{"compound": "SiTe2", "space_group": "#14", "system": "temperature: 900, bands: hse06, carriers: electrons, doping: 19", "method": "AMSET without the carriers' screening of phonons (r²SCAN's bands fitted to HSE06's, with spin-orbit coupling)", "n-type carrier mobility at 900 K computed with AMSET [cm²/Vs]": 21, "AMSET-calculated n-type mobility at 900 K along the axis with the second-highest mobility [cm²/Vs]": 16, "ratio of POP to total scattering rate for electrons in the pristine crystal at T = 900 K [%]": 83, "inverse electron lifetime due to polar phonons in the impurity-free crystal at 900 K [per ps]": 96.3, "μn from AMSET at 900 K and 10¹⁹ electrons/cm³ [cm²/Vs]": 16, "electrical conductivity at an electron concentration of 10¹⁹ cm⁻³ and 900 K (AMSET) [S/cm]": 26}